HSE run on HfZrO₄ [P2₁], hafnium vacancy (V_Hf) (remark: further charges may be stable) finished: transition level above valence band (+2/+1) = 0.17 eV, transition level below conduction band (+2/+1) = 5.56 eV, transition level above valence band (+1/0) = 1.17 eV, transition level below conduction band (+1/0) = 4.56 eV, transition level above valence band (0/-1) = 1.68 eV, transition level below conduction band (0/-1) = 4.06 eV
HSE run on Ca₂P₂S₆ [P2₁/c], nitrogen substituting for sulfur (N_S), site 4e at 0.08 0.19 0.93 finished: transition level above valence band (+1/0) = 0.68 eV, transition level below conduction band (+1/0) = 3.54 eV, transition level above valence band (0/-1) = 1.11 eV, transition level below conduction band (0/-1) = 3.12 eV
HSE run on zinc-blende GaP [F-43m], O on P's site next to a vacancy of P (remark: the host may rearrange around O_P–v_P(+2); the host may rearrange around O_P–v_P(0); O_P–v_P can rearrange into a lower defect) finished: transition level above valence band (+2/0) = 0.68 eV, transition level below conduction band (+2/0) = 1.55 eV
r²SCAN+rVV10 with HSE06 band edges run on K₂AgSbS₄ [Pnn2], potassium vacancy (V_K), site 2b at 0 0.5 0.34 (remark: further charges may be stable) finished: transition level above valence band (0/-1) = 0.25 eV, transition level below conduction band (0/-1) = 1.96 eV
DD-RSH-CAM run on Ga₇BN₈ [Cm], silicon substituting for gallium (Si_Ga), site 2a at 0.52 0 0.0 finished: transition level above valence band (+1/0) = 3.82 eV, transition level below conduction band (+1/0) = 0.03 eV
HSE run on Rb₃Pr₃P₄S₁₆ [P1̄], nitrogen substituting for sulfur (N_S), site 2i at 0.45 0.1 0.38 (remark: 4f levels left out) finished: transition level above valence band (+1/-1) = 0.96 eV, transition level below conduction band (+1/-1) = 2.31 eV
HSE run on rutile HfO₂, nitrogen substituting for oxygen (N_O) (remark: further charges may be stable) finished: transition level above valence band (0/-1) = 1.94 eV, transition level below conduction band (0/-1) = 3.70 eV
HSE run on Sr2SiS4 [P21/m], S vacancy, site 4f at 0.01 0.5 0.74 (remark: further charges may be stable; By its imaginary polar vibration the perfect crystal would distort at 0 K, and these numbers are for the undistorted form) finished: transition level above valence band (+2/0) = 1.89 eV, transition level below conduction band (+2/0) = 2.08 eV
r²SCAN with HSE06 band edges run on Zn₂TaN₃ [Cmc2₁], nitrogen vacancy (V_N), site 8b at 0.16 0.17 0.38 finished: transition level above valence band (0/-1) = 2.95 eV, transition level below conduction band (0/-1) = 0.54 eV, transition level above valence band (-1/-2) = 3.29 eV, transition level below conduction band (-1/-2) = 0.21 eV
r²SCAN with HSE06 band edges run on monoclinic ZrO₂, aluminum substituting for zirconium (Al_Zr) finished: transition level above valence band (+1/-1) = 1.14 eV, transition level below conduction band (+1/-1) = 4.07 eV
r²SCAN with HSE06 band edges run on InGa₇N₈ [Cm], indium vacancy (V_In) finished: transition level above valence band (0/-1) = 1.57 eV, transition level below conduction band (0/-1) = 1.12 eV, transition level above valence band (-2/-3) = 2.52 eV, transition level below conduction band (-2/-3) = 0.17 eV
DD-RSH-CAM run on InSbSe [Pm], antimony vacancy (V_Sb), site 1a at 0.2 0 0.39 finished: transition level above valence band (+1/0) = 0.16 eV, transition level below conduction band (+1/0) = 1.44 eV, transition level above valence band (0/-1) = 0.77 eV, transition level below conduction band (0/-1) = 0.83 eV
HSE run on GaO [P41212], N on O's site finished: transition level above valence band (0/-1) = 1.70 eV, transition level below conduction band (0/-1) = 3.16 eV
r²SCAN with HSE06 band edges run on La3InO6 [Cmc21], In vacancy (remark: further charges may be stable) finished: transition level above valence band (-1/-3) = 1.67 eV, transition level below conduction band (-1/-3) = 2.61 eV
HSE run on orthorhombic Sr₂Si [Pnma], native strontium interstitial (Srᵢ) finished: transition level above valence band (+2/+1) = 0.79 eV, transition level below conduction band (+2/+1) = 0.03 eV, transition level above valence band (+1/0) = 0.82 eV, transition level below conduction band (+1/0) = 0.00 eV
HSE run on CsMgH3 [R-3m], interstitial Mg (remark: further charges may be stable) finished: transition level above valence band (+2/+1) = 2.65 eV, transition level below conduction band (+2/+1) = 1.02 eV, transition level above valence band (+1/0) = 2.84 eV, transition level below conduction band (+1/0) = 0.84 eV